orthorhombic CsB3H8 (cesium octahydridotriborate) [No. 42]; r2SCAN meta-GGA; cell volume V (48 atoms): 574.1 Å³
hexagonal RuPuSb [No. 189]; r2SCAN meta-GGA; volume of the conventional unit cell (9 atoms): 190.7 Å³
trigonal CuScSe2 [No. 164]; HSE06 hybrid DFT; unit cell volume: 78.03 Å³; number of formula units Z: 1
orthorhombic PdMg6 [No. 63]; r2SCAN meta-GGA; unit-cell volume (Z = 4): 575.7 Å³
trigonal CdScCsF6 [No. 149]; HSE06 hybrid DFT; unit cell volume (Z = 1): 187.7 Å³
orthorhombic Ni4CoPt [No. 47]; r2SCAN meta-GGA; volume of the unit cell (6 atoms): 69.01 Å³
trigonal Pb3Si2C3 [No. 156]; DFT (PBEsol); unit cell volume: 154.9 Å³; number of atoms in the cell: 8; volume per atom: 19.36 Å³
trigonal Ba2SH2 [No. 164]; PET-MAD-S 1.6 (machine-learned potential); cell volume V: 127.9 Å³; number of atoms in the cell: 5
TaN [P63/mmc]; DFT (PBEsol); unit cell volume (Z = 2): 41.75 Å³; volume per atom: 10.44 Å³
orthorhombic CoLa2N3 [No. 71]; optB88-vdW; unit-cell volume (Z = 2): 179.4 Å³
hexagonal NbInC2 [No. 186]; DFT (PBEsol); volume of the conventional unit cell (Z = 2): 121.9 Å³; volume per atom: 15.24 Å³
Zn2Mo3O8 [R3m]; r2SCAN+D4; volume of the unit cell (hexagonal axes, Z = 3): 446.9 Å³